{"compound": "LaLiSTe", "space_group": "R-3m, rhombohedral", "system": "+1.5% biaxial strain in (10-10), no Poisson relaxation", "method": "r2SCAN+SOC", "strain energy [meV/atom]": 3.687, "avg. in-plane stress (+ = tension) [GPa]": 1.364}
{"compound": "La2Mg3Zn", "space_group": "R-3m, rhombohedral", "method": "r2SCAN meta-GGA", "plasma frequency [eV]": 3.50, "Fermi velocity vF (rms) [×10⁵ m/s]": 4.42, "ρ0 × λ [×10⁻¹⁶ Ω m²]": 18.5, "lowest free-carrier plasma energy [eV]": 3.44, "max. plasma freq. [eV]": 3.62, "product of bulk resistivity and mean free path (ρ0λ) along the optimal axis [×10⁻¹⁶ Ω m²]": 17.7}
{"compound": "NiRu2Ir3", "space_group": "P21/m", "method": "r2SCAN meta-GGA", "enthalpy of formation [eV/atom]": 0.00}
{"compound": "Gd3Pd4Zn4", "space_group": "Immm, orthorhombic", "method": "r2SCAN meta-GGA", "shear modulus [GPa]": 23, "elastic modulus (E) [GPa]": 64}
{"compound": "Cu3TaTi2", "space_group": "P2/m, monoclinic", "method": "MACE-MPA-0 (machine-learned potential)", "remark": "without LO-TO splitting", "ω_max(Γ) [1/cm]": 235}
{"compound": "C22H32N2NiO10", "space_group": "P1, triclinic", "method": "r2SCAN+rVV10", "average volume per atom [A^3/atom]": 8.3}
{"compound": "Ge2MgTe3", "space_group": "P-3m1, trigonal", "method": "r2SCAN+rVV10", "shear modulus [GPa]": 35, "elastic modulus (E) [GPa]": 87}
{"compound": "C10H14CoN4O8", "space_group": "P-1, triclinic", "method": "r2SCAN+rVV10", "electron band mass [m₀]": 1.90}
{"compound": "Ag2Ga3Y2", "space_group": "Cmcm, orthorhombic", "method": "r2SCAN meta-GGA", "L* value": 75, "CIELAB red-green coordinate a*": -1, "CIELAB b* (+ yellow, − blue)": 3, "chroma (C*ab)": 3}
{"compound": "C6H10BF4N3O2", "space_group": "P21, monoclinic", "method": "r2SCAN+rVV10", "distance to the convex hull [meV/atom]": 120, "atomisation energy per atom [eV/atom]": 4.75, "volumetric mass density [g/cm3]": 1.86}
{"compound": "BiGaSbO6", "space_group": "P-31c", "method": "r2SCAN meta-GGA", "principal component of the electric field gradient at the bismuth site [×10²¹ V/m²]": -6.18, "EFG asymmetry (Bi)": 0.00, "size of the Bi NMR quadrupolar coupling CQ [MHz]": 63.0, "highest pure quadrupole resonance frequency of bismuth [MHz]": 10.5, "principal component of the electric field gradient at the gallium site [×10²¹ V/m²]": 2.31, "EFG asymmetry (Ga)": 0.00}
{"compound": "Ge2LaMgMn", "space_group": "I-4m2, tetragonal", "method": "r2SCAN meta-GGA", "incompressibility [GPa]": 72}
{"compound": "AgF5Ir", "space_group": "C2/c, monoclinic", "system": "at T = 300 K", "method": "r2SCAN meta-GGA", "median group velocity vg of the heat carriers in the direction of maximum thermal conductivity [km/s]": 1.6, "τ_median of heat carriers along the axis of largest κ [ps]": 0.81}
{"compound": "Cs3O8P2Y", "space_group": "P21, monoclinic", "method": "r2SCAN + SOC", "valence-band spin splitting [meV]": 1, "conduction band spin-splitting energy [meV]": 0.00}
{"compound": "Cd4TeSeS2", "space_group": "I-42m", "method": "r2SCAN+rVV10", "volumetric mass density [g/cm3]": 5.33, "ΔE vs. competing phases [meV/atom]": 24, "atomisation energy per atom [eV/atom]": 2.76}
{"compound": "interface between vanadium disilicide and silicon (001), with Ga segregated at the interface", "method": "r2SCAN with HSE06 band edges", "remark": "this method failed its lab check", "Ec − EF at the interface [eV]": 0.62, "EF − Ev at the interface [eV]": 0.50}